r2SCAN+rVV10 run on monoclinic PtGeSeS2(20-1) surface [No. 12], outermost layer Se, subsurface Pt, from the bulk band edges finished: surface EA = 4.51 eV
r2SCAN+SOC run on tetragonal yttrium gold germanide YAu3Ge [No. 99] finished: density of states within about 0.2 eV of the Fermi energy = 0.409 states/eV per atom
r2SCAN+rVV10 run on rhombohedral cesium dysprosium hafnium sulfide Cs3Dy3HfS8 [No. 166] (remark: 4f levels left out) finished: theoretical minimum direct band gap = 2.15 eV, theoretical Eg^SOC = 2.09 eV, theoretical smallest direct gap including spin–orbit coupling (SOC) = 2.09 eV
PBEsol run on cubic tantalum gallium nitride Ta3Ga2N(110) surface [No. 213] finished: E_surf = 2.01 J/m2
PBEsol run on rhombohedral TlAlNAs [No. 160] finished: density of states within about 0.2 eV of the Fermi energy = 0.253 states/eV per atom
r2SCAN+rVV10 run on NaTlNpCl6 [P-31c] finished: in-plane (ab) electron effective mass = 24 m0, me*[001] = 45 m0
r²SCAN run on CoPSe [Pmn21] finished: a-axis length = 3.478 angstrom, cell parameter along the b axis = 4.605 angstrom, cell parameter along the c axis = 5.568 angstrom, volumetric mass density = 6.289 g/cm3, avg. NN distance rNN = 2.270 angstrom; vs observed: CoPSe (pyrite type, high-pressure modification, Pa-3): density = 6.29 g/cm³ (298 K, X-ray density)
r²SCAN run on orthorhombic MoCu3 intermetallic [No. 47] finished: theoretical band gap = 0.00 eV
r²SCAN run on monoclinic Na3Nd(BO3)2 [No. 14] finished: wavenumber ν̃ of the most intense IR line = 1299 1/cm, IIR of the strongest band = 1576 km/mol, sum of infrared (IR) band intensities = 7143 km/mol, largest ωLO among the polar modes = 1399 1/cm
r²SCAN run on monoclinic Ge2BiSbTe5 [No. 8] finished: lowest zone-center optical phonon frequency (negative if imaginary) = -63.64 1/cm
HSE06 run on tetragonal rubidium vanadium fluoride Rb2VF5 [No. 123] finished: theoretical minimum direct band gap = 3.79 eV
r²SCAN run on chursinite (Hg3AsO4) finished: in-plane electron mass = 0.23 m0, m*_DOS (electrons) = 0.28 m0, effective density of states at the conduction band edge at 300 K = 3.7e+18 cm⁻³, energy offset of the second conduction band from the first = 1.37 eV, hole eff. mass = 0.71 m0, in-plane mh* = 1.1 m0
r2SCAN+U run on monoclinic V2(SO4)3 [No. 15] finished: average spin moment ms per V site including the moments it induces = 2 μ_B
r²SCAN run on hexagonal ErMn2 intermetallic [No. 194], (10-10) slab, outermost layer Er2Mn, subsurface Mn finished: average surface stress (fxx + fyy)/2 (positive in tension) = 1.4 N/m
r²SCAN run on tetragonal Zr4RhPd intermetallic [No. 123] finished: single-crystal elastic constant C11 = 200 GPa, single-crystal elastic constant C12 = 108 GPa, single-crystal elastic constant C13 = 109 GPa, single-crystal elastic constant C33 = 164 GPa, single-crystal elastic constant C44 = 59.9 GPa, single-crystal elastic constant C66 = 49.2 GPa
r2SCAN+rVV10 run on orthorhombic BaTe2O6 [No. 63] finished: net magnetization = 0.00 μB per atom